[r²SCAN] monoclinic Na2SbB3O8 [No. 14]: average Bader charge of Na = 0.90 e, average Bader charge of Sb = 3.14 e, average Bader charge of B = 2.43 e, average Bader charge of O = -1.53 e
[G0W0@r²SCAN] monoclinic Sr3Al2O6 (tristrontium aluminate) [No. 14]: calculated G0W0 band gap = 6.63 eV [measured: Sr3Al2O6 (Pa-3): band gap = 6.3 eV]